Computed values

## InCa3P3(100) slab (space group No. 62), top layer half a layer of P, then Ca, Ca, P, Ca, InP, InP, Ca, P, Ca, Ca and 2 P
r²SCAN results
mean of the two principal surface stresses (tension positive): 0.9 N/m

## InSc6S4(100) slab (space group No. 63), top layer InSc6S4, then InSc6S4
r²SCAN results
mean of the two principal surface stresses (tension positive): 0.7 N/m

## Pd2GdSi(101) slab (space group No. 62), top layer Gd, then Gd and Pd2Si
r²SCAN results
mean of the two principal surface stresses (tension positive): 1.0 N/m

## InLi2(110) slab (space group No. 63), top layer Li, then Li and In
r²SCAN results
mean of the two principal surface stresses (tension positive): 0.2 N/m

## PrRbTe4(100) slab (space group No. 125), top layer 2 Te, then RbPr
r2SCAN+rVV10 results
remark: 4f levels left out
mean of the two principal surface stresses (tension positive): 0.6 N/m

## AgMgY(10-10) slab (space group No. 189), top layer Y, then Ag
r²SCAN results
mean of the two principal surface stresses (tension positive): 0.5 N/m

## MnLaSi(001) slab (space group No. 129), top layer La, then Si
r²SCAN results
mean of the two principal surface stresses (tension positive): 1.4 N/m

## CuAgS(110) slab (space group No. 62), top layer Ag, then Cu2S2
r²SCAN results
mean of the two principal surface stresses (tension positive): 0.0 N/m

## TiSi(001) slab (space group No. 63), top layer TiSi, then TiSi
r²SCAN results
mean of the two principal surface stresses (tension positive): 2.1 N/m

## CdHg2TeSe2(100) slab (space group No. 36), top layer HgSe, then CdTe
r2SCAN+rVV10 results
mean of the two principal surface stresses (tension positive): 0.0 N/m

## Nb12O29(20-1) slab (space group No. 12), top layer O (out of NbO), then Nb (out of NbO2), 2 O (out of NbO2), Nb (out of NbO) and 2 O
r²SCAN results
mean of the two principal surface stresses (tension positive): 3.6 N/m

## Ag4Mg3(110) slab (space group No. 139), top layer Ag4Mg3, then Ag4Mg3
r²SCAN results
mean of the two principal surface stresses (tension positive): 1.0 N/m

## AgPd5P(100) slab (space group No. 123), top layer half a layer of Pd2Ag, then Pd3P
r²SCAN results
mean of the two principal surface stresses (tension positive): 1.8 N/m

## CoFe3(110) slab (space group No. 123), top layer half a layer of FeCo, then 2 Fe
r²SCAN results
mean of the two principal surface stresses (tension positive): 2.2 N/m

## La5Si3O(100) slab (space group No. 140), top layer 2 La, then Si
r²SCAN results
mean of the two principal surface stresses (tension positive): 0.8 N/m

## Ti3MgN4(201) slab (space group No. 65), top layer Ti3MgN4, then Ti3MgN4
r²SCAN results
mean of the two principal surface stresses (tension positive): 3.6 N/m

## Po (space group Pm-3m), (100) surface, ending in Po over Po
r2SCAN+rVV10 results
mean of the two principal surface stresses (tension positive): 0.4 N/m

## antiperovskite ZnCo3C(111) slab, top layer half a layer of C, then Co3Zn
r²SCAN results
mean of the two principal surface stresses (tension positive): 1.9 N/m

## stannite CdCu2GeSe4(101) slab (space group No. 121), top layer half a layer of Cd, then Se
r²SCAN results
mean of the two principal surface stresses (tension positive): -0.3 N/m

## CaGeP2O8(100) slab (space group No. 15), top layer half a layer of Ca, then O
r²SCAN results
mean of the two principal surface stresses (tension positive): -1.0 N/m

## Fe3Zr2Ge(10-10) slab (space group No. 194), top layer half a layer of Ge, then 2 Fe
r²SCAN results
mean of the two principal surface stresses (tension positive): 1.0 N/m

## In6Ba4O13(100) slab (space group No. 45), top layer half a layer of O, then O
r²SCAN results
mean of the two principal surface stresses (tension positive): 0.5 N/m

## Rh2HoGe2(001) slab (space group No. 139), top layer half a layer of Ho, then Ge
r²SCAN results
mean of the two principal surface stresses (tension positive): 0.4 N/m

## VTi3C4(110) slab (space group No. 65), top layer half a layer of Ti, then 2 C
r²SCAN results
mean of the two principal surface stresses (tension positive): 0.2 N/m

## NbMo4 (space group C2/m), (40-1) surface, ending in NbMo4 over NbMo4
r²SCAN results
mean of the two principal surface stresses (tension positive): 3.2 N/m

## BaPF7(010) slab (space group No. 2), top layer half a layer of F, then F
r²SCAN results
mean of the two principal surface stresses (tension positive): 0.2 N/m

## FeMn2(20-1) slab (space group No. 15), top layer Mn, then Fe, Mn and Mn
r²SCAN results
mean of the two principal surface stresses (tension positive): 0.9 N/m

## VMgAgO4(100) slab (space group No. 62), top layer O, then V, Ag and 3 O
r²SCAN results
mean of the two principal surface stresses (tension positive): 0.2 N/m

## NbSiP (space group P4/nmm), (001) surface, ending in P over Nb
r²SCAN results
mean of the two principal surface stresses (tension positive): 1.1 N/m

## cubic ZrOS(110) slab, top layer S, then ZrOS
r²SCAN results
mean of the two principal surface stresses (tension positive): 1.0 N/m

## spinel ZnY2Se4(111) slab, top layer half a layer of Y, then Zn
r2SCAN+rVV10 results
mean of the two principal surface stresses (tension positive): -0.4 N/m

## wurtzite GaSb(21-30) slab (space group No. 186), top layer GaSb, then GaSb
r2SCAN+rVV10 results
mean of the two principal surface stresses (tension positive): 0.4 N/m